First-principles data

formula, symmetry, case, theory, remark, result
AgCuF6, R-3, +1.2% biaxial strain parallel to (11-20), DFT (PBEsol), -, maximum spin magnetic moment on a single atom 0.591 μB; E_strained − E_unstrained 0.971 meV atom⁻¹; mean biaxial stress (tension positive) 0.957 GPa
PdCo2RhO6, R3, "R3 ordering, 100% unlike pairs", DFT (PBEsol), -, maximum spin magnetic moment on a single atom 0.431 μB
FrMnO6At, P312, -, DFT (r2SCAN), not the ground state, maximum spin magnetic moment on a single atom 2.552 μB
(010)-oriented FeBi2F8 surface, C2/m, 11.0 Å thick film, HISS, -, maximum spin magnetic moment on a single atom 3.601 μB